Computed values

According to r2SCAN+rVV10, ZrO2 (110) [Fm-3m] with a GaSb (110) [F-43m] overlayer has an interface separation energy of 0.898 J m-2, a minimum interfacial distance of 1.84 Å and an interface dipole Δ of 1.57 eV. According to PET-OMAD-S (machine-learned potential), triclinic TaCsOBrCl3 (P1) has a frequency of the lowest Γ-point optical mode (negative values denote imaginary frequencies) of 46.34 cm⁻¹. At the PBEsol+U level, LaYV2O8 (I-4m2) shows a me* of 1.16 m_0. At the phonons alone in PBEsol, with the spins held in order, at 300 K level, tetragonal GaNi14As (P4/mmm) shows an electron MFP for e-ph scattering ℓe-ph(300 K) of 11.5 nm and a phonon-limited electrical resistivity at 300 K of 14.46 micro-ohm cm. According to DFT (LDA), tetragonal Ag2RhTi (I4/mmm) has a frequency of the lowest Γ-point optical mode (negative values denote imaginary frequencies) of 95.49 cm⁻¹. At the HSE06 + SOC level, n-type conduction in monoclinic Ca5Ge2N6 (C2/c) shows a Seebeck coefficient α for a doping density of 1e+18/cm³ at 600 K of -435 μV/K, a Seebeck coefficient α for a doping density of 1e+19/cm³ at 600 K of -242 μV/K and a Seebeck coefficient α for a doping density of 1e+20/cm³ at 600 K of -88 μV/K. At the r2SCAN+rVV10 shifted to the HSE06 gap level, Hg2ZnTe3 (Cc) shows a real part of the refractive index at 589 nm with the electric field 33° off the a axis of 3.64, a refractive index at 589 nm for light polarized along b of 3.68 and a refractive index (589 nm, 52° from c) of 3.74. According to r2SCAN with HSE06 band edges, Ag on the Zr site in orthorhombic zirconium(IV) oxide (Pca21) has a zero-phonon line energy E_ZPL for capture of a hole by the defect with charge -3 of 2.90 eV, a relaxation energy for hole capture in charge state -3 of 0.91 eV, a mean energy of the phonons coupled to hole capture by a centre of charge -3 of 59 meV, a lower bound on the electron–phonon coupling strength (Huang–Rhys S) for hole capture at defect charge -3 of 15.5 and a luminescence band maximum for radiative capture of a hole by the defect with charge -3 of 1.99 eV. At the DFT (r2SCAN) level, cubic Cu4PdLa (F-43m) shows a mean atoms-in-molecules (AIM) basin volume for La of 18.8 Å3, a mean atoms-in-molecules (AIM) basin volume for Pd of 19.7 Å3 and a mean atoms-in-molecules (AIM) basin volume for Cu of 13.4 Å3. According to DFT (r2SCAN), cubic WV4Ta (F-43m) (remark: metallic, and in good metals electrons carry most of the heat) has a Wiedemann–Franz electronic thermal conductivity at 300 K of 62 W/(m K), a K/G of 2.46, a longitudinal sound velocity vL of 5.75 km s⁻¹, a transverse speed of sound of 2.95 km s⁻¹, a Debye sound velocity vD of 3.31 km s⁻¹, a TD of 404 K and a κph,min of 1.1 W/(m K). According to r2SCAN+U, monoclinic FeZnSi2O6 (C2/c) has a specific isochoric heat capacity cv at T = 298 K of 0.614 J/g·K. According to r2SCAN+rVV10, YPSe2S2 (P-1) has a hole effective mass mh* at 7° from [010] of 0.55 m_0, an effective hole mass 6° away from the [10−1] direction of 1.7 m_0 and an effective hole mass 9° away from the [101] direction of 12 m_0. At the r2SCAN+rVV10 level, rhombohedral ordered MgTe0.25Se0.75 (R3m) shows a K/G of 2.93, a longitudinal sound velocity vL of 4.44 km s⁻¹, a transverse speed of sound of 2.15 km s⁻¹, a Debye sound velocity vD of 2.42 km s⁻¹, a TD of 238 K and a κph,min of 0.53 W/(m K). According to DFT (r2SCAN), orthorhombic Cu4AgF7 (Imm2) has a shear modulus G of 19.9 GPa, a Young's modulus of elasticity of 53.7 GPa, a ν of 0.35, a ρ of 5.49 g/cm3, a bulk modulus B of 51.0 GPa and a Ranganathan–Ostoja-Starzewski anisotropy index of 1.6. At the r2SCAN+U level, orthorhombic TaMnBa2O6 (Pnma) shows a K/G of 1.66, a longitudinal sound velocity vL of 5.85 km s⁻¹, a transverse speed of sound of 3.38 km s⁻¹, a Debye sound velocity vD of 3.75 km s⁻¹, a TD of 470 K and a κph,min of 1.2 W/(m K). At the r2SCAN with HSE06 band edges level, Se on the O site in monoclinic hafnium(IV) oxide (P21/c) (4e (0.43, 0.17, 0.66), under optimal growth conditions for forming this defect) (remark: further charges may be stable) shows a formation energy ΔEf with the Fermi level at the center of the bandgap of 3.29 eV. At the r2SCAN shifted to the HSE06 gap level, orthorhombic CuBa2O3 (Immm) shows a long-wavelength index of refraction of 2.24, an optical dielectric constant of 5.03, a refractive index at 589 nm of 2.48, a zero-frequency electronic birefringence Δn(0) of 0.747, a refractive-index anisotropy at 589 nm of 1.205 and a photon energy at which the direct absorption coefficient reaches 1 μm⁻¹ of 3.08 eV. According to hybrid DFT (HSE06), AgRhSe2 (R-3m) (on the lattice of NaRhSe2) has a computed E_gap of 0.6 eV. According to DFT (r2SCAN), trigonal Hf2Lu3N4 (P-3m1) has a net magnetization of 0.0 μB/atom. At the DFT (r2SCAN) level, tetragonal PbPd2Ho2 (P4/mbm) shows a superconducting gap parameter Δ without local 4f moments of 0.024 meV, a London penetration depth λL without 4f magnetic moments of 53 nm, a superconducting ξ with 4f magnetism excluded of 3700 nm, a renormalized Sommerfeld coefficient γ0(1 + λep) of 7.9 mJ/(K² mol of formula units), a density of states at the Fermi level for both spins of 0.48 per eV per atom and an unscreened plasma frequency of 4.4 eV. According to DFT (r2SCAN), orthorhombic Ga4Ni5Ba2 (Fmmm) has a DOS at EF of 0.56 per eV per atom. According to DFT (r2SCAN), a (110) slab of orthorhombic Al2BiLaO6 (Imm2) (top layer Bi0.5O1.5 (out of BiO2), then Al) has a position of filled surface states above the valence band edge of 0.28 eV and a scalar surface stress ½ Tr f (positive if tensile) of -1.3 N/m. At the hybrid DFT (HSE06) level, monoclinic VNiCsBr6 (C2) shows a computed E_gap of 2.6 eV. According to the study of a defect (r2SCAN, against HSE06's band edges), interstitial Cu in ScAl3N4 (Cmmm) has a ΔEf of the defect at midgap under optimal growth conditions for its formation of 5.16 eV and an interstitial incorporation energy of copper from its elemental phase, with the Fermi level at the centre of the band gap of 5.16 eV. According to DFT (r2SCAN), rhombohedral SnDy14CaS24 (R3) (remark: 4f levels left out) has a computed E_gap of 1.6 eV. At the DFT (r2SCAN) level, tetragonal Ga2Ag2Sr (I4/mmm) shows a plasma energy ħω_p of 6.24 eV, a root-mean-square Fermi velocity of 8.53 ×10⁵ m/s, a ρ0λ product of 11.3 ×10⁻¹⁶ Ω m², a plasma frequency along the direction where it is lowest of 4.56 eV, a maximum plasma energy ħω_p of 6.92 eV and a ρλ along the most favorable axis of 9.29 ×10⁻¹⁶ Ω m². At the r2SCAN+rVV10 level, ThOS (001) [P4/nmm] with a Pd (100) [Fm-3m] overlayer (remark: this method failed a lab check: work of separation) shows an interface separation energy of 2.28 J m-2. At the r2SCAN + SOC level, RhPd8Cu2 (C2/m) shows a net spin magnetization of 0.21 T. According to DFT (r2SCAN), Co3Cr on amorphous HfO2 (remark: a learned potential made the glass; this method failed a lab check: effective work function on HfO₂) has an effective work function of 4.297 eV. According to r2SCAN+rVV10, rhombohedral Y3La5Se8 (R-3m) has a CIE L* of 66, an a* value of 3, a b* coordinate in CIELAB colour space of 29 and a CIELAB chroma C* of 29. According to DFT (r2SCAN), orthorhombic In7Ag5Sr (Imm2) has a plasma energy ħω_p of 4.80 eV, a root-mean-square Fermi velocity of 8.39 ×10⁵ m/s, a ρ0λ product of 18.9 ×10⁻¹⁶ Ω m², a plasma frequency along the direction where it is lowest of 4.73 eV, a maximum plasma energy ħω_p of 4.84 eV and a ρλ along the most favorable axis of 18.3 ×10⁻¹⁶ Ω m². At the DFT (r2SCAN) level, Na3Mg2P5O16 (P2/c) shows a distance to the convex hull of 0.0 meV/atom, a cohesive energy of 5.22 eV atom⁻¹ and a ρ of 2.66 g/cm3.